{"compound": "SrCu2O2", "space_group": "I41/amd", "method": "DFT-r2SCAN", "calculated density [g/cm3]": 5.62, "cohesive energy (E_coh) [eV/atom]": 4.58, "measured": "density 5.54 g/cm³ (single crystal, X-ray density, X-ray diffraction)"}
{"compound": "hexagonal Mg2AuAgZn2", "space_group": "P-6m2, No. 187", "method": "DFT-PBEsol", "electronic DOS in a window of about ±0.4 eV centered on the Fermi energy [states/eV per atom]": 0.279}
{"compound": "WC-type NbN", "space_group": "P-6m2", "system": "at 4.5 GPa", "method": "LDA (VWN)", "theoretical energy gap [eV]": 0.00, "measured": "NbN (phase not stated) at ambient pressure: band gap 0 eV (a metal, no gap)"}
{"compound": "BiSbSe2Te", "system": "sheet, two layers, turned 180°, Se over Te", "method": "PBE+D3(BJ)", "interlayer binding energy of the bilayer [J/m²]": 0.389}
{"compound": "rhombohedral HfZrC", "space_group": "R3m, No. 160", "system": "on the lattice of HfTiC", "method": "DFT-r2SCAN", "ρ(300 K) [μΩ cm]": 18.2}
{"compound": "In11Ta4F24", "space_group": "P-1", "method": "r2SCAN+rVV10", "E_f [eV/atom]": -2.55}
{"compound": "cubic lanthanum sesquicarbide (La2C3)", "space_group": "I-43d, No. 220", "method": "DFT-r2SCAN", "calculated density [g/cm3]": 6.04, "decomposition energy ΔE_d (compound minus competing phases) [meV per atom]": 14, "cohesive energy (E_coh) [eV/atom]": 6.44, "density of states at the Fermi level [per eV per atom]": 0.46, "measured": "density 6.07 g/cm³ (Pu2C3 type, X-ray)"}
{"compound": "monoclinic CuFe3O6", "space_group": "Pc, No. 7", "system": "element: Fe", "method": "PBEsol+U+V", "average U value from linear response theory [eV]": 6.43, "average metal–ligand intersite Hubbard V from linear response [eV]": 1.18, "d-orbital contribution to the valence band maximum from PBEsol+U+V [%]": 17}